DFT (r2SCAN) run on Mn2Th4P3N4 (I4/mmm) finished: unit-cell volume = 492.7 Å³, number of formula units Z = 2
DFT (r2SCAN) run on Ca2InAgTe4 (P2/m) finished: unit-cell volume = 242.1 Å³, number of formula units Z = 1
r2SCAN+rVV10 run on Y8Si3PTe3 (R-3m) finished: unit-cell volume (hexagonal axes) = 1260 Å³, number of formula units Z = 3
rev-vdW-DF2 run on AlBN2 (Pmma) finished: unit-cell volume (8 atoms) = 93.37 Å³
AM05 run on body-centered cubic Ru finished: unit-cell volume (2 atoms) = 27.31 Å³, volume per atom = 13.66 Å³
SOGGA run on Mg4Te3S (Amm2) finished: unit-cell volume = 500.4 Å³, number of formula units Z = 2, volume per atom = 31.27 Å³
MACE-MPA-0 (machine-learned potential) run on HfVW2O10 (Cm) finished: unit-cell volume = 395.2 Å³, number of formula units Z = 2
PBE+D3(BJ) run on WSTe (Pm) finished: unit-cell volume = 256.1 Å³, number of atoms in the cell = 12, volume per atom = 21.34 Å³
DFT (PBE) run on SnGeSi6 (P3m1) finished: unit-cell volume = 179.9 Å³, number of formula units Z = 1, volume per atom = 22.49 Å³
DFT (PBE) run on ordered CdTe0.5Se0.5 (Cm) finished: unit-cell volume = 527.4 Å³, number of atoms in the cell = 16
DFT (r2SCAN) run on HfW2C3 (P-3m1) finished: unit-cell volume = 65.75 Å³, number of atoms in the cell = 6, volume per atom = 10.96 Å³
hybrid DFT (HSE06) run on MgCl2 (Fm-3m) finished: unit-cell volume = 251.9 Å³, number of atoms in the cell = 12, volume per atom = 21.00 Å³
r2SCAN+rVV10 run on RbAgHfTe2S (P2_1/m) finished: unit-cell volume = 343.0 Å³, number of formula units Z = 2, volume per atom = 28.58 Å³
DFT (r2SCAN) run on Sr2Lu4Si9CN16 (Cm) finished: unit-cell volume = 789.8 Å³, number of atoms in the cell = 64
DFT (PBEsol) run on V5Ga (P2/m) finished: unit-cell volume (6 atoms) = 78.63 Å³, volume per atom = 13.11 Å³
PET-OMAD-S (machine-learned potential) run on Ga3AsSb2 (Imm2) finished: unit-cell volume (Z = 2) = 317.4 Å³
PET-OMat-S (machine-learned potential) run on Sc3BSn (Pm-3m) finished: unit-cell volume (Z = 1) = 101.0 Å³
B3LYP+SOC run on ordered Hg0.25Mg0.75Se0.75Te0.25 (P3m1) finished: unit-cell volume = 236.7 Å³, number of atoms in the cell = 8
DFT (PBEsol) run on NaHf2Cl6 (P-31m) finished: unit-cell volume = 215.4 Å³, number of atoms in the cell = 9, volume per atom = 23.94 Å³
SevenNet-0 (machine-learned potential) run on Ba2TiPbO6 (Amm2) finished: unit-cell volume = 305.9 Å³, number of atoms in the cell = 20
LAK run on ZnCo2O4 (Fd-3m) finished: unit-cell volume = 543.2 Å³, number of atoms in the cell = 56
DFT (r2SCAN) run on La2Co5AlB2 (P4/mbm) finished: unit-cell volume = 268.8 Å³, number of formula units Z = 2, volume per atom = 13.44 Å³
r2SCAN+U run on Fe3Ti5O12 (P1) finished: unit-cell volume = 213.0 Å³, number of formula units Z = 1
DFT (r2SCAN) run on Cs2RbWF6 (Fm-3m) finished: unit-cell volume (40 atoms) = 827.2 Å³
PET-OMat-S (machine-learned potential) run on Zn2RhCu (P4mm) finished: unit-cell volume (Z = 1) = 54.63 Å³, volume per atom = 13.66 Å³
r2SCAN+rVV10 run on SnGeSb2S5 (R3m) finished: unit-cell volume (hexagonal axes) = 654.1 Å³, number of atoms in the cell = 27, volume per atom = 24.23 Å³
r2SCAN+rVV10 run on Li16Zn8Al16Se37S2 (P1) finished: unit-cell volume (79 atoms) = 1792 Å³
PET-OMat-S (machine-learned potential) run on Mn3SnN (Pm-3m) finished: unit-cell volume (Z = 1) = 61.63 Å³
DFT (r2SCAN) run on NiSi3P4 (I-42m) finished: unit-cell volume (16 atoms) = 277.1 Å³
PET-OMat-S (machine-learned potential) run on LaPt2Si2 (P4/nmm) finished: unit-cell volume (Z = 2) = 184.6 Å³, volume per atom = 18.46 Å³
SevenNet-0 (machine-learned potential) run on ZrO2 (Pca2_1) finished: unit-cell volume = 141.4 Å³, number of atoms in the cell = 12, volume per atom = 11.78 Å³
DFT (r2SCAN) run on Sn2MgO3 (Pmn21) finished: unit-cell volume = 229.6 Å³, number of formula units Z = 2